Calculated properties

HfCr2N [Immm, no. 71] / PBEsol (remark: doubtful) / total spin moment: 0.4 μB per formula unit
K2ZrPd2 [P4/nmm] / r2SCAN / total spin moment: 0.00 μB per formula unit
FeNiZn4Ag2 [P4/mmm, no. 123] / LDA (remark: another spin order may be lower) / total spin moment: 1.79 μB per formula unit
Ni6IrAl6Si2 [R-3m, no. 166] / OFR2 / total spin moment: 0.00 μB per formula unit
Fe6CoPt [P4/mmm, no. 123] / r2SCAN / total spin moment: 19.22 μB per formula unit
AgMgF3 [R-3c, no. 167] / r2SCAN / total spin moment: 0.00 μB per formula unit
SrIn3 [P63/mmc] / r2SCAN+rVV10 / total spin moment: 0.00 μB per formula unit
WVS3Te [P3m1, no. 156] / PBE+D3(BJ) (remark: another spin order may be lower) / total spin moment: 0.68 μB per formula unit
Fe3Ir13 [Amm2] / PBEsol (remark: other calculations of this phase find no net moment) / total spin moment: 6.27 μB per formula unit
Cu4Co4Pt2MnNi [I4/mmm, no. 139] / PBEsol+SOC (remark: another spin order may be lower) / total spin moment: 11.54 μB per formula unit
Co2Pd3Zn8 [I-43m] / PBE / total spin moment: 0.00 μB per formula unit
YbVO3 [Pnma] / r2SCAN / total spin moment: 1.0 μB per formula unit